Simulation summary

When LaTiIr$_{2}$Ga intermetallic [I-4m2] is calculated with PBEsol+DMFT, the electronic heat capacity coefficient γ is 9.335 mJ/(mol K²).
We ran PBEsol+DMFT on TiTa2C3 [Immm] (on the lattice of HfTa2C3) and found that its electronic heat capacity coefficient γ is 4.794 mJ/(mol K²).
When the rubidium titanium bromide RbTi$_{2}$Br$_{8}$ [P-1] is calculated with r2SCAN+U+rVV10, the energy above hull is 112 meV/atom, the states at Fermi level is 0.87 per eV per atom, the unenhanced Sommerfeld coefficient is 22.5 mJ/(mol K²) and the density is 3.65 g/cm³.
We ran PBEsol+DMFT on MoTe$_{2}$ (molybdenum ditelluride) [P6$_{3}$mc] and found that its electronic heat capacity coefficient γ is 1.659 mJ/(mol K²).
When Hf$_{2}$Cu$_{3}$Ga$_{4}$ intermetallic [Cmce] is calculated with r²SCAN, the energy above hull is 11 meV/atom, the cohesive energy is 4.34 eV/atom, the states at Fermi level is 0.30 per eV per atom, the unenhanced Sommerfeld coefficient is 6.39 mJ/(mol K²), the density is 10.08 g/cm³ and the formation energy with spin-orbit coupling is -0.361 eV/atom.
When FePd4Ag2 [R-3m] is calculated with r²SCAN, the energy above hull is 63 meV/atom, the cohesive energy is 3.89 eV/atom, the states at Fermi level is 0.61 per eV per atom, the unenhanced Sommerfeld coefficient is 10.01 mJ/(mol K²) and the density is 10.87 g/cm³.
When the niobium chromium silicide Nb$_{4}$Cr$_{2}$Si$_{5}$ [Ibam] is calculated with r²SCAN, the energy above hull is 21 meV/atom, the cohesive energy is 5.62 eV/atom, the states at Fermi level is 0.56 per eV per atom, the unenhanced Sommerfeld coefficient is 14.6 mJ/(mol K²) and the density is 6.42 g/cm³. When it is measured, the density is 6.41 g/cm³ (Si5V6 type, X-ray density, X-ray diffraction).
When Mn$_{3}$FePd$_{12}$ intermetallic [P4/mmm] is calculated with r²SCAN, the energy above hull is 3 meV/atom, the cohesive energy is 4.28 eV/atom, the states at Fermi level is 0.76 per eV per atom, the unenhanced Sommerfeld coefficient is 28.5 mJ/(mol K²) and the density is 10.56 g/cm³.